| crystal | space group | case | method | remark | result |
|---|---|---|---|---|---|
| hexagonal WS2(0001) covered by trigonal La2O2Se(0001) | - | - | r2SCAN+rVV10 | - | work of separation 0.394 J/m^2; shortest interatomic distance across the interface 3.02 Å; interfacial dipole shift -0.183 eV |
| cubic Sc2O3 | - | Mg interstitial defect | r2SCAN with HSE06 band edges | further charges may be stable | E(+/2+) - E_VBM 4.63 eV; E_CBM - E(+/2+) 1.06 eV; E(0/+) - E_VBM 4.97 eV; donor ionization energy (0/+) 0.72 eV |
| Ge6SiC | P3m1 | -3.6% biaxial strain in the (0001) plane | PET-OMat-S (machine-learned potential) | - | V/N 19.2 Å^3/atom |
| tetragonal ordered Zr0.75Ti0.25Rh | P4/mmm, #123 | - | r2SCAN | - | electric field gradient V_zz at Ti 0.81 ×10²¹ V/m²; asymmetry parameter η of the Ti EFG tensor 0.00; absolute value of the nuclear quadrupole coupling constant of titanium 4.82 MHz; highest Ti NQR frequency 1.03 MHz |
| hexagonal BaAuZn | P-6m2, #187 | - | r2SCAN | - | visible light transmission (VLT) through a 10 nm film 37 %; hyperbolic window width 0.00 eV; average imaginary part of the interband relative permittivity (800–2500 nm) 28 |
| monoclinic Sr2Bi2O5 | P21/c, #14 | - | r2SCAN | - | low-frequency dielectric constant 26.3 |
| tetragonal Ba2AgZn3In4 | P-4m2, #115 | - | r2SCAN | - | unscreened Drude plasma frequency ħω_p 4.69 eV; lowest unscreened intraband plasma energy over electric-field directions 4.04 eV; lowest plasmon energy ħω_pl 10.16 eV; quasi-static Q_LSPR (−ε_1/ε_2) at 633 nm 0.33; α_s (opaque sample) 37 %; visible light transmission (VLT) through a 10 nm film 28 % |
| cubic TiCuAuZn | F-43m, #216 | - | r2SCAN | - | Zn 3d orbital occupancy per atom 10; barycentre of the filled part of the Zn 3d band referenced to the Fermi energy -7.51 eV |
| rhombohedral Ag3TaSSe3 | R3m, #160 | - | r2SCAN+D3(BJ)-ATM+SOC | - | ΔH_f -0.48 eV atom⁻¹ |
| Ti2Si2O7 | C2/m | - | r2SCAN | - | calculated volume deformation potential a_V of the bandgap 1.28 eV; pressure derivative of the band gap -7.9 meV per GPa; calculated volume deformation potential of the minimum direct band gap 1.29 eV; magnetic moment increase Δμ/μ under 1% tensile volumetric strain 0.33 % |
| pekovite (SrSi2B2O8) | - | - | r2SCAN | - | stiffness matrix element C44 71.9 GPa; stiffness matrix element C55 69.9 GPa; stiffness matrix element C66 62.6 GPa |
| monoclinic AuNbS3 | P21/m, #11 | - | r2SCAN+rVV10 | - | V/N 21.1 Å^3/atom |
| monoclinic K2Co3V2O8(OH)2 | C2/m, #12 | at 300 K | r2SCAN+U | - | median speed of the phonons responsible for heat conduction along the hardest heat-flow direction 2.1 km s⁻¹; τ_median of heat carriers along the axis of smallest κ 13 ps |
| hexagonal Zn2Mo3O8 | P63mc, #186 | - | Boltzmann equation in r2SCAN+U | - | wave-like tunneling fraction of the lattice thermal conductivity at 300 K from the Boltzmann transport equation with r2SCAN+U 3.37 %; lattice thermal conductivity anisotropy κ_max/κ_min at 300 K (r2SCAN+U, BTE) 1.60; lowest directional κ_L at 300 K (r2SCAN+U, phonon BTE) 7.12 W/mK; r2SCAN+U BTE mode-averaged phonon linewidth normalized by frequency at 300 K 1.29 %; mean phonon thermal conductivity κ_ph at 300 K calculated using r2SCAN with a Hubbard U correction 9.90 W/mK |
| trigonal ordered K0.5Na0.5ZnAs | P-3m1, #164 | - | PBEsol | - | bulk modulus K 37 GPa |
| La2MgNiO6 | R-3 | Cr on Ni's site, in the growth that favours it most | r2SCAN with HSE06 band edges | Its formation energy is below zero at every Fermi level, so either the crystal takes up this defect in bulk, or a competing phase that would limit it isn't listed | defect formation energy of the +2 charge state for E_F at the valence band edge -2.53 eV; defect formation energy of the +1 charge state for E_F at the valence band edge -1.59 eV; defect formation energy of the 0 charge state for E_F at the valence band edge -0.14 eV; defect formation energy of the -1 charge state for E_F at the valence band edge 2.13 eV |
| monoclinic Sr2CeZrO6 | P21/c, #14 | - | r2SCAN | - | V/N 14.9 Å^3/atom |
| TiAs2O7 | C2/c | - | r2SCAN + spin-orbit coupling | - | valence-band spin splitting Δ_v 0.00 meV; linear-in-k valence-band spin-splitting parameter 0.00 eV Å; conduction-band spin splitting 0.00 meV; conduction band spin splitting parameter α_c 0.00 eV Å |
| trigonal ordered Ge0.25Si0.75O2 | P3221, #154 | H interstitial defect | r2SCAN with HSE06 band edges | - | E(−/+) - E_VBM 4.59 eV; E_CBM - E(−/+) 2.38 eV |
| MgLa2SnO6 | R-3 | - | PBEsol | - | ΔH_f -2.87 eV atom⁻¹ |
| monoclinic Sr2NiF7 | P21/c, #14 | - | r2SCAN+U | - | total magnetic moment per atom 0.10 Bohr magnetons per atom |
| tetragonal CsK3SnGe8 | I4mm, #107 | - | r2SCANh | - | V/N 33.1 Å^3/atom |
| monoclinic HfTaSb2 | P21, #4 | - | HISS | - | V/N 20.5 Å^3/atom |
| NiAlO2 | C2/m | u: 5.0, double counting: following, bands: pbesol, kelvin: 600 | PBEsol+DMFT at 600 K with U = 5 eV | - | relative DMFT spectral weight of the magnetic ions at the poorer gap edge (taken as 0 for no gap or a gap set by a wide band) 0.00 % |
| Cu2GaBSe4 | I-4 | at 600 K | r2SCAN | - | frequency at 50% cumulative lattice thermal conductivity for 100 nm grains 46 cm^-1; frequency at 90% cumulative lattice thermal conductivity for 100 nm grains 91 cm^-1 |
| rhombohedral CdGaAsS | R3m, #160 | at 300 K | r2SCAN | - | κ_lat 14 W/mK; κ_L (isotopically pure) 14 W/mK; lattice thermal conductivity κ_L for 100 nm grains 6.5 W/mK; lattice thermal diffusivity (D_lat) 8.6 mm²/s; volumetric heat capacity at constant volume 1.61 MJ/(m³ K); heat-capacity-weighted mean anharmonic linewidth relative to frequency (%) 0.93 |
| Sr2ZnAs2 | Cmc21 | - | r2SCAN and r2SCAN+rVV10 | - | frequency of the highest polar LO mode 223 cm^-1 |
| Sr2Ca2SiGe | Imma | +3% biaxial strain in the (001) plane | HSE06 | - | largest Ge–ligand distance in the first coordination shell 3.112 Å; ε_⊥ (normal to the (001) plane) -2.631 % |
| monoclinic VPt2SSe5 | Cm, #8 | - | optB88-vdW | - | total magnetic moment per atom 0.12 Bohr magnetons per atom |
| wurtzite ZnO | - | Zn-site Co | r2SCAN with HSE06 band edges | further charges may be stable | ZPL for capture of a valence-band hole (initial charge state 0) 1.44 eV |
| orthorhombic LaAu2Zn5 | Immm, #71 | - | r2SCAN | - | stiffness matrix element C11 99.5 GPa; stiffness matrix element C12 74.3 GPa; stiffness matrix element C13 86.8 GPa; stiffness matrix element C22 126 GPa; stiffness matrix element C23 70.4 GPa; stiffness matrix element C33 136 GPa |
| triclinic La8RuAg2N | P-1, #2 | - | r2SCAN | - | N_5d(E_F) of La in states/(eV·La atom) 1.02; N_4f(E_F) of La in states/(eV·La atom) 0.098; N_4d(E_F) of Ru in states/(eV·Ru atom) 0.32; N_4d(E_F) of Ag in states/(eV·Ag atom) 0.044; N_2p(E_F) of N in states/(eV·N atom) 0.11 |